Calculated properties

At the r2SCAN+rVV10 level, the (10-1) surface of As5Te7I (space group Cm) (ending in Te over Te and Te, from the bulk band edges) shows a surface IP of 4.87 eV. At the HSE06 level, a (001) slab of AgBO2 (space group C2/c) (slab thickness = 5.7 Å) shows a surface IP of 7.44 eV. At the HSE06 level, a (010) slab of RbInP (space group C2/m) (slab thickness = 10.4 Å) shows a surface IP of 2.83 eV. At the HSE06 level, a (001) slab of IrInO4 (space group P2/c) (slab thickness = 10.6 Å) shows a surface IP of 6.65 eV. According to HSE06, the (011) surface of C12H8Ca2O6 (space group P21/c) (ending in HO over H, CH, C (out of CH), C (out of CHO) and H2O, from the bulk band edges) has a surface IP of 6.43 eV. According to HSE06, a (210) slab of VRhAs (space group Pnma) (As termination above V, from the bulk band edges) has a surface IP of 4.35 eV. At the HSE06 level, a (010) slab of Ho2Cu(SO4)2(TeO3)2 (space group P-1) (O termination above O and Te, from the bulk band edges) (remark: 4f levels left out) shows a surface IP of 8.36 eV. At the HSE06 level, the (11-20) surface of LiBa2AgP2 (space group P-6m2) (4.4 Å film) shows a surface IP of 2.83 eV. According to r²SCAN, a (010) slab of ZnGaON (space group Pca2_1) (ZnO termination above GaN, from the bulk band edges) has a surface IP of 5.73 eV. At the r2SCAN+rVV10 level, a (001) slab of AgIn2PSe2 (space group I-4m2) shows a surface IP of 5.32 eV. According to r²SCAN, a (101) slab of Ag2GaBSe4 (space group I-4) (Se termination above B, from the bulk band edges) has a surface IP of 5.80 eV. According to HSE06, a (010) slab of Ga2Ti2O7 (space group P2_1/c) (slab thickness = 14.7 Å) has a surface IP of 8.39 eV. According to r²SCAN, a (102) slab of LaCuOTe (space group P4/nmm) has a surface IP of 3.58 eV. At the r²SCAN level, a (110) slab of CsOH·2H2O (space group Pca2_1) (2 H (out of OH2) termination above O2H2 (out of O2H4), half a plane of H, 2 H (out of O2H4), O (out of OH2) and OH, from the bulk band edges) shows a surface IP of 5.96 eV. According to r2SCAN+rVV10, a (011) slab of K2CdSb(SH)S3 (space group P-1) (K termination above SH and S, from the bulk band edges) has a surface IP of 4.51 eV. According to HSE06, the (101) surface of chalcopyrite MgSiP2 (space group I-42d) (ending in half a plane of P over Mg, from the bulk band edges) has a surface IP of 5.33 eV.